First-principles data

RbIrTeO6 in P312; DFT-r2SCAN; Néel temperature: 25 K; magnetic transition temperature from mean-field theory (MFT): 41 K; Weiss temperature: 38 K; magnon energy bandwidth: 16 meV; maximum spin wave speed c_max: 1.1 km/s; magnon velocity (minimum): 0.40 km/s
Ca1 Hg1 Te4 Zn2 in I-42m, No. 121; HSE06 with spin-orbit coupling; HSE06 direct–fundamental gap difference including SOC: 0.00 eV; HSE06 band gap reduction due to spin-orbit coupling: 0.27 eV
Ca2 O5 Sn1 Zn1 in Cmc21, No. 36; DFT-HSE06; calculated energy gap: 3.72 eV
Cu1 Ga3 Mg2 in Pmm2, No. 25; DFT-r2SCAN; C44: 45.4 GPa; C55: 4.2 GPa; C66: 18.6 GPa